DFT results

With r2SCAN with spin–orbit coupling, we obtain for Ni2RhPt (I4/mmm) an anisotropy constant K of 5.74 MJ/m³, a magnetocrystalline energy of 0.61 meV per magnetic atom, an anisotropy field B_a of 21 T, a magnetic hardness parameter κ of 3.85, an upper bound on (BH)_max of 97 kJ/m³ and a spin part of the magnetisation of 0.70 T.

With HSE06, as a correction to r2SCAN+rVV10, we obtain for a (001)-oriented surface of Mg3Si4O10(O2) (P-1) a surface HSE06 ionisation potential (IP) of 8.82 eV and a depth of the HSE06 conduction band edge below the vacuum level at the most stable surface of 3.18 eV.

Calculations on the In(101)–SrHfO3(001) interface with r2SCAN+rVV10 with HSE06 band edges yield a Φ_Bn of 1.86 eV.

With r2SCAN+rVV10 with HSE06 band edges, we obtain for Cm AlGa3N4(010) [wurtzite (11-20)] on F-43m GaAs(110) a VBO (film relative to the substrate) of -1.65 eV and a CBO (film relative to the substrate) of 0.772 eV.

With r2SCAN+rVV10 with HSE06 band edges, we obtain for the point defect v_{Bi} in BiGaTe (Cm) (site 2a: 0 0 0) an emission FWHM at 300 K for hole capture in charge state -1 of 0.19 eV.

Calculations on holes in LiTa3O8 (P2_1/c) with r2SCAN with spin–orbit coupling yield a Seebeck coefficient α for a doping density of 1e+18/cm³ at 900 K of 821 μV K⁻¹, a Seebeck coefficient α for a doping density of 1e+19/cm³ at 900 K of 623 μV K⁻¹, a Seebeck coefficient α for a doping density of 1e+20/cm³ at 900 K of 425 μV K⁻¹ and a Seebeck coefficient α for a doping density of 1e+21/cm³ at 900 K of 231 μV K⁻¹.

With DFT-r2SCAN, we obtain for MoO3 (R3c) a closest Mo–O contact distance of 1.75 Å.

With r2SCAN+rVV10, we obtain for 1L-SnS2/PtTe an unrelaxed W_sep of 0.271 J m-2, a vertical separation d_z at the interface of 3.399 Å, a work function Φ of the contact of 4.789 eV and a ΔE_vac on adding the sheet of 0.409 eV.

Calculations on MnTa2O6 (P-31m) with DFT-HSE06 yield a size of the largest magnetic moment inside any manganese atomic sphere of 4.36 μ_B.

With DFT-r2SCAN, we obtain for AgAu4 (I4/m) a product of resistivity and electron mean free path along the least favourable axis of 10.4 ×10⁻¹⁶ Ω m².

With r2SCAN+U, we obtain for Ba3ZnFe2O9 (P-3m1) an O 2p electron count per atom (filled states) of 5.1 and a normalized first moment of the occupied O 2p projected density of states about E_F of -1.94 eV.

Calculations on LaAu3Ga3 (Pmmn) with DFT-r2SCAN yield a La 5d partial density of states at the Fermi level per eV per La atom of 0.56, a La 4f partial density of states at the Fermi level per eV per La atom of 0.088, an Au 5d partial density of states at the Fermi level per eV per Au atom of 0.067, a Ga 4s partial density of states at the Fermi level per eV per Ga atom of 0.051 and a Ga 4p partial density of states at the Fermi level per eV per Ga atom of 0.28.